## Al2SeO6 (Pnnm, No. 58), negative charge carriers (e⁻)
HSE06 with spin–orbit coupling results
thermoelectric power at 600 K and a carrier density of 1e+18 cm⁻³: -562 μV/K
thermoelectric power at 600 K and a carrier density of 1e+19 cm⁻³: -367 μV/K
thermoelectric power at 600 K and a carrier density of 1e+20 cm⁻³: -195 μV/K
thermoelectric power at 600 K and a carrier density of 1e+21 cm⁻³: -117 μV/K

## LaCuW2O8 (P-1, No. 2), p-type transport
HSE06 with spin–orbit coupling results
thermoelectric power at 600 K and a carrier density of 1e+18 cm⁻³: 751 μV/K
thermoelectric power at 600 K and a carrier density of 1e+19 cm⁻³: 552 μV/K
thermoelectric power at 600 K and a carrier density of 1e+20 cm⁻³: 354 μV/K
thermoelectric power at 600 K and a carrier density of 1e+21 cm⁻³: 157 μV/K

## strontium dialuminate (Pmn2_1, No. 31), p-type transport
r2SCAN with spin–orbit coupling results
remark: The holes are so heavy that they may hop rather than move in bands, which the calculation assumes
thermoelectric power at 600 K and a carrier density of 1e+18 cm⁻³: 810 μV/K
thermoelectric power at 600 K and a carrier density of 1e+19 cm⁻³: 612 μV/K
thermoelectric power at 600 K and a carrier density of 1e+20 cm⁻³: 414 μV/K
thermoelectric power at 600 K and a carrier density of 1e+21 cm⁻³: 218 μV/K

## delta-magnesium tetrahydridoborate, negative charge carriers (e⁻)
HSE06 with spin–orbit coupling results
thermoelectric power at 600 K and a carrier density of 1e+18 cm⁻³: -521 μV/K
thermoelectric power at 600 K and a carrier density of 1e+19 cm⁻³: -325 μV/K
thermoelectric power at 600 K and a carrier density of 1e+20 cm⁻³: -146 μV/K

## Bi2GeSe4 (R3m, No. 160), p-type transport
r2SCAN with spin–orbit coupling results
remark: The undoped crystal's own electrons and holes change the coefficient by 10 μV/K or more up to 10¹⁹ per cm³ at 300 K, up to 10²⁰ at 600 K and up to 10²⁰ at 900 K, and the second set's often at heavier doping and lower temperature too. Those values, of which some even have their sign reversed, hang on the overlap, and on giving electrons and holes the same relaxation time. r2SCAN can close a real gap. HSE06 gives these bands a gap of 0.03 eV
thermoelectric power at 600 K and a carrier density of 1e+18 cm⁻³: 23 μV/K
thermoelectric power at 600 K and a carrier density of 1e+19 cm⁻³: 35 μV/K
thermoelectric power at 600 K and a carrier density of 1e+20 cm⁻³: 103 μV/K
thermoelectric power at 600 K and a carrier density of 1e+21 cm⁻³: 53 μV/K

## Na2CaP4O12 (P4/nbm, No. 125), negative charge carriers (e⁻)
r2SCAN with spin–orbit coupling results
thermoelectric power at 600 K and a carrier density of 1e+18 cm⁻³: -498 μV/K
thermoelectric power at 600 K and a carrier density of 1e+19 cm⁻³: -302 μV/K
thermoelectric power at 600 K and a carrier density of 1e+20 cm⁻³: -128 μV/K

## YGaI (P-3m1, No. 164), negative charge carriers (e⁻)
r2SCAN with spin–orbit coupling results
remark: The undoped crystal's own electrons and holes change the coefficient by 10 μV/K or more up to 10²⁰ per cm³ at 300 K, up to 10²¹ at 600 K and up to 10²¹ at 900 K, and the second set's often at heavier doping and lower temperature too. Those values hang on the overlap, and on giving electrons and holes the same relaxation time. r2SCAN can close a real gap. HSE06 gives these bands no gap
thermoelectric power at 600 K and a carrier density of 1e+18 cm⁻³: -66 μV/K
thermoelectric power at 600 K and a carrier density of 1e+19 cm⁻³: -66 μV/K
thermoelectric power at 600 K and a carrier density of 1e+20 cm⁻³: -65 μV/K
thermoelectric power at 600 K and a carrier density of 1e+21 cm⁻³: -46 μV/K

## BiN2F3 (P21/m), holes
r2SCAN with spin–orbit coupling results
thermoelectric power at 600 K and a carrier density of 1e+18 cm⁻³: 772 μV/K
thermoelectric power at 600 K and a carrier density of 1e+19 cm⁻³: 573 μV/K
thermoelectric power at 600 K and a carrier density of 1e+20 cm⁻³: 375 μV/K
thermoelectric power at 600 K and a carrier density of 1e+21 cm⁻³: 177 μV/K

## ordered GeSe0.75S0.25 (Pmn2_1, No. 31), negative charge carriers (e⁻)
HSE06 with spin–orbit coupling results
thermoelectric power at 600 K and a carrier density of 1e+18 cm⁻³: -611 μV/K
thermoelectric power at 600 K and a carrier density of 1e+19 cm⁻³: -415 μV/K
thermoelectric power at 600 K and a carrier density of 1e+20 cm⁻³: -234 μV/K
thermoelectric power at 600 K and a carrier density of 1e+21 cm⁻³: -95 μV/K

## strontium dioxide (I4/mmm, No. 139), negative charge carriers (e⁻)
r2SCAN with spin–orbit coupling results
thermoelectric power at 600 K and a carrier density of 1e+18 cm⁻³: -571 μV/K
thermoelectric power at 600 K and a carrier density of 1e+19 cm⁻³: -376 μV/K
thermoelectric power at 600 K and a carrier density of 1e+20 cm⁻³: -209 μV/K
thermoelectric power at 600 K and a carrier density of 1e+21 cm⁻³: -162 μV/K

## KMo3Se3 (P6_3/m, No. 176), negative charge carriers (e⁻)
HSE06 with spin–orbit coupling results
thermoelectric power at 600 K and a carrier density of 1e+18 cm⁻³: -3 μV/K
thermoelectric power at 600 K and a carrier density of 1e+19 cm⁻³: -4 μV/K
thermoelectric power at 600 K and a carrier density of 1e+20 cm⁻³: -7 μV/K
thermoelectric power at 600 K and a carrier density of 1e+21 cm⁻³: -35 μV/K

## BaBOF3 (P2_1/c, No. 14), negative charge carriers (e⁻)
HSE06 with spin–orbit coupling results
thermoelectric power at 600 K and a carrier density of 1e+18 cm⁻³: -504 μV/K
thermoelectric power at 600 K and a carrier density of 1e+19 cm⁻³: -308 μV/K
thermoelectric power at 600 K and a carrier density of 1e+20 cm⁻³: -138 μV/K
thermoelectric power at 600 K and a carrier density of 1e+21 cm⁻³: -68 μV/K

## Ag2GaBS4 (I-4, No. 82), negative charge carriers (e⁻)
r2SCAN with spin–orbit coupling results
thermoelectric power at 600 K and a carrier density of 1e+18 cm⁻³: -392 μV/K
thermoelectric power at 600 K and a carrier density of 1e+19 cm⁻³: -203 μV/K
thermoelectric power at 600 K and a carrier density of 1e+20 cm⁻³: -69 μV/K

## RbSn2Cl5 (I4/mcm), holes
r2SCAN with spin–orbit coupling results
thermoelectric power at 600 K and a carrier density of 1e+18 cm⁻³: 727 μV/K
thermoelectric power at 600 K and a carrier density of 1e+19 cm⁻³: 529 μV/K
thermoelectric power at 600 K and a carrier density of 1e+20 cm⁻³: 331 μV/K
thermoelectric power at 600 K and a carrier density of 1e+21 cm⁻³: 136 μV/K

## LiMgAuSn (F-43m, No. 216), p-type transport
r2SCAN with spin–orbit coupling results
remark: The undoped crystal's own electrons and holes change the coefficient by 10 μV/K or more up to 10²⁰ per cm³ at 300 K, up to 10²¹ at 600 K and up to 10²¹ at 900 K, and the second set's often at heavier doping and lower temperature too. Those values, of which some even have their sign reversed, hang on the overlap, and on giving electrons and holes the same relaxation time. r2SCAN can close a real gap. HSE06 gives these bands no gap
thermoelectric power at 600 K and a carrier density of 1e+18 cm⁻³: -1 μV/K
thermoelectric power at 600 K and a carrier density of 1e+19 cm⁻³: -1 μV/K
thermoelectric power at 600 K and a carrier density of 1e+20 cm⁻³: -1 μV/K
thermoelectric power at 600 K and a carrier density of 1e+21 cm⁻³: 3 μV/K

## GaF2 (C2/c, No. 15), p-type transport
r2SCAN with spin–orbit coupling results
thermoelectric power at 600 K and a carrier density of 1e+18 cm⁻³: 692 μV/K
thermoelectric power at 600 K and a carrier density of 1e+19 cm⁻³: 493 μV/K
thermoelectric power at 600 K and a carrier density of 1e+20 cm⁻³: 297 μV/K
thermoelectric power at 600 K and a carrier density of 1e+21 cm⁻³: 112 μV/K